First-principles data

Co5W (P-62m, no. 189) by EAM (force field) => conventional cell volume 71.19 Å³, number of formula units Z 1